r2SCAN predicts that intermetallic HfFe$_{5}$ (P6$_{3}$mc) has a unit cell volume of 160.7 Å³, a number of formula units Z of 2 and a volume per atom of 13.39 Å³. r2SCAN gives zinc tin oxide (ZnSnO$_{2}$) (Pmmn) a volume of the unit cell of 113.8 Å³ and a number of atoms in the cell of 8. HSE06 predicts that Cs2RbKCd4Sb2As2 (P1) has a cell volume of 804.4 Å³, a number of atoms in the cell of 24 and a volume per atom of 33.52 Å³. PBEsol gives Cs$_{2}$RbSbF$_{6}$ (R3) a volume of the unit cell (hexagonal axes, 30 atoms) of 663.5 Å³. AFQMC gives zinc-blende cadmium sulfide (F$\bar{4}$3m) a volume of the conventional unit cell (8 atoms) of 199.5 Å³ and a volume per atom of 24.94 Å³. SevenNet-l3i5 (machine-learned potential) gives titanium niobium silicide (TiNbSi$_{4}$) (Amm2) a unit cell volume of 177.9 Å³ and a number of formula units Z of 2. SOGGA11 predicts that gold silver tin antimonide (Au$_{2}$Ag$_{2}$SnSb) (I4mm) has a unit cell volume (12 atoms) of 250.4 Å³. PBEsol predicts that gallium antimonate (P2/c) has a conventional cell volume of 128.0 Å³ and a number of atoms in the cell of 12. LDA predicts that AuP$_{3}$O$_{8}$ (C2/m) has a unit cell volume (24 atoms) of 281.1 Å³ and a volume per atom of 11.71 Å³. MACE-MPA-0 (machine-learned potential) gives Cu2Zn4GeSi (P-6m2) a unit cell volume of 121.4 Å³, a number of formula units Z of 1 and a volume per atom of 15.18 Å³. rSCAN gives rock-salt titanium carbide a unit cell volume of 80.82 Å³, a number of atoms in the cell of 8 and a volume per atom of 10.10 Å³. r2SCAN predicts that LiMgLa$_{2}$Ru$_{2}$Si$_{4}$ (C222) has a cell volume V (20 atoms) of 368.6 Å³ and a volume per atom of 18.43 Å³. r2SCAN predicts that Zn3NCl2I (Pm) has a volume of the unit cell (Z = 1) of 155.4 Å³ and a volume per atom of 22.20 Å³. r2SCAN predicts that Mg3ScN3 (Ima2) has a cell volume V of 355.9 Å³, a number of formula units Z of 4 and a volume per atom of 12.71 Å³. HSE06 predicts that α-yttrium has a volume of the conventional unit cell of 67.92 Å³ and a number of atoms in the cell of 2. r2SCAN predicts that potassium tungsten oxide (K$_{2}$W$_{3}$O$_{9}$) (P4/mmm) has a conventional cell volume of 175.7 Å³ and a number of atoms in the cell of 14.